Computed values

r2SCAN+rVV10 gives Sn$_6$P$_2$Se$_3$S (C2/m) a mean Bader charge (Sn) of 0.93 e, a mean Bader charge (P) of -0.99 e, a mean Bader charge (Se) of -0.86 e and a mean Bader charge (S) of -1.02 e. PBEsol predicts that ZnPbO$_3$ (R32) has a formation energy of -1.08 eV per atom. PBEsol+DMFT predicts that cubic perovskite BaNbO$_3$ (Pm-3m) has a largest lasting moment of a d shell in the paramagnet of 0.205 μB and a largest instantaneous moment of a d shell of 1.489 μB. r2SCAN predicts that VRh$_2$Pt$_4$ (C2/m) has a field gradient Vzz (V) of 0.64 ×10²¹ V/m², a field gradient's asymmetry (V) of 0.44, a quadrupole coupling size (V) of 0.811 MHz, a highest NQR line (V) of 0.170 MHz, a field gradient Vzz (Rh) of -1.77 ×10²¹ V/m² and a field gradient's asymmetry (Rh) of 0.39. HSE06 predicts that MnCoPdAu$_6$ (Cm) (remark: doubtful: the cells may be in different spin or electronic states, so their differences needn't come from the stated change) has a density of states within about 0.2 eV of the Fermi level of 0.236 states/eV per atom and a spin polarisation near the Fermi level of -4.68 %. PBEsol gives CdY$_2$Ag (P4/mmm) a volume of 24.0 Å³ per atom. r2SCAN predicts that amorphous Zr$_{80}$Ti$_{20}$ (remark: a learned potential made the glass) has a density of 6.20 g/cm³. MACE-MPA-0 (machine-learned potential) gives Au-site Ag (AgAu) in Rh$_3$AuZn$_4$ (Pmmm) (1 out of 4) a substitution energy of 0.30 eV. r2SCAN gives Ba$_5$Ga$_5$Ge (P-6m2) a mean Bader charge (Ba) of 1.09 e, a mean Bader charge (Ga) of -0.66 e and a mean Bader charge (Ge) of -2.14 e. r2SCAN+rVV10 with HSE06 band edges gives S-site Si (SiS) in tungstenite (tungsten disulphide) (P6$_3$/mmc) a transition level above valence band (0/-1) of 0.12 eV, a transition level below conduction band (0/-1) of 1.46 eV, a transition level above valence band (-1/-2) of 1.23 eV and a transition level below conduction band (-1/-2) of 0.35 eV. r2SCAN predicts that monoclinic BaMo$_2$TeO$_9$ (T = 300 K) has a frequency below which heat is carried in 100 nm grains (50%) of 44 cm-1 and a frequency below which heat is carried in 100 nm grains (90%) of 334 cm-1. r2SCAN+U predicts that NaMnCrF$_6$ (P321) has a bulk over shear modulus of 2.64, a longitudinal sound speed of 5.04 km/s, a transverse sound speed of 2.53 km/s, a mean sound speed of 2.83 km/s, a Debye temperature of 360 K and a minimum lattice thermal conductivity of 1.0 W/(m K). PBEsol gives Ca$_3$Ga$_3$Ge$_2$SbO$_{14}$ (P321) a volume of 12.6 Å³ per atom. a dielectric-dependent hybrid with spin–orbit coupling gives the Ba$_{0.5}$Sr$_{0.5}$Hf$_{0.5}$Ti$_{0.5}$O$_3$/NaTaO$_3$ heterojunction, (001) orientation, at the in-plane lattice constant of AgNbO$_3$ (remark: this method failed a lab check: barrier for electrons) an electron barrier from the first layer into the second of -0.318 eV. HSE06 with spin–orbit coupling gives electrons in CaZnSbF (P4/nmm) a Seebeck coefficient at 900 K (doping 1e+18 per cm³) of -354 μV/K, a Seebeck coefficient at 900 K (doping 1e+19 per cm³) of -305 μV/K and a Seebeck coefficient at 900 K (doping 1e+20 per cm³) of -128 μV/K. r2SCAN gives CoNiGa$_3$ (Imma) a mean Bader basin volume (Co) of 12.5 Å³, a mean Bader basin volume (Ni) of 12.9 Å³ and a mean Bader basin volume (Ga) of 14.1 Å³. r2SCAN predicts that CaCo$_2$NiB$_2$ (Cmmm) (without spin polarization) has a formation energy of -0.26 eV per atom. r2SCAN gives Sr$_2$Pd$_4$AuGa$_3$ (P-4m2) an electrons per atom (filled shells, Pd 4d) of 9.4, a band centre from the Fermi level (filled shells, Pd 4d) of -3.20 eV, an electrons per atom (filled shells, Au 5d) of 9.7, a band centre from the Fermi level (filled shells, Au 5d) of -4.48 eV, an electrons per atom (filled shells, Ga 4s) of 1.4 and a band centre from the Fermi level (filled shells, Ga 4s) of -6.47 eV. r2SCAN+rVV10 gives Ba$_2$ScPd$_3$Sb$_4$ (P-4m2) a reflectance (450 nm) of 41 %, a reflectance (550 nm) of 39 %, a reflectance (633 nm) of 36 % and a reflectance (650 nm) of 36 %. r2SCAN predicts that PtAu2 (P-3m1) (remark: without LO-TO splitting) has a highest zone-center phonon frequency of 144 cm⁻¹. r2SCAN with hybrid band edges gives Mg$_{0.7}$Hf$_{0.3}$O$_{1.3}$ on top of monolayer WS$_2$ (remark: a learned potential made the glass; this method failed its lab check) an electron barrier of 2.588 eV and a hole barrier of 1.318 eV. r2SCAN gives interstitial potassium at a graded SiO$_2$/Si(001) interface (1.69×10¹⁴ cm⁻²) (remark: energies inside the insulator are largely the cost of charging the slab; a lone dopant may differ; an idealized interface; this method failed its lab check) an energy relative to the main interface site (as an interstitial, in the interior of Si) of 5.68 eV, an energy relative to the main interface site (as an interstitial, in the interface) of 0.00 eV and an energy relative to the main interface site (as an interstitial, in the interior of SiO2) of 1.07 eV. r2SCAN predicts that Sr2MgNi3Ge4 (P-4m2) has a states at the Fermi level of 0.49 per eV per atom. r2SCAN+rVV10 shifted to the HSE06 gap gives (H$_3$O)Na$_3$(UO$_2$)$_2$(SeO$_3$)$_4$·H$_2$O (P-1) a refractive index at 589 nm (at 35° from b) of 1.80, a refractive index at 589 nm (at 40° from a) of 1.85 and a refractive index at 589 nm (at 22° from c) of 1.86. r2SCAN predicts that MnPt$_3$ (I4/mmm) has a mean Bader charge (Mn) of 1.11 e and a mean Bader charge (Pt) of -0.37 e. MACE-MPA-0+D3(BJ) (machine-learned potential) gives TeCl$_3$ (Cm) a lowest optical phonon at the zone centre (negative if imaginary) of -30.26 cm⁻¹. r2SCAN+rVV10 predicts that Rb3CeSc2Se6 (C2/m) has a net magnetic moment of 0.08 μB per atom. r2SCAN predicts that CaRhIn4 (Cmcm) has an interband ε2 (3 eV) of 11 and an interband ε2 (5 eV) of 5.3. r2SCAN+rVV10 gives C$_7$H$_3$NO$_4$Zn (Pna2$_1$) a formation energy of -0.55 eV per atom. r2SCAN predicts that Mg2Ir3Sn (P-3m1) has a states at the Fermi level per eV per atom of its element (Ir 5d) of 0.23, a states at the Fermi level per eV per atom of its element (Sn 5s) of 0.028 and a states at the Fermi level per eV per atom of its element (Sn 5p) of 0.11. r2SCAN predicts that LiLaTl$_2$ (Fm-3m) has a volume of 26.9 Å³ per atom. r2SCAN+rVV10 gives the Te$_2$O$_5$(100) (P2$_1$)/BaAgP(0001) (P6$_3$/mmc) interface a work of separation of 1.98 J/m², a shortest distance across of 2.41 Å and an interface dipole of 6.59 eV.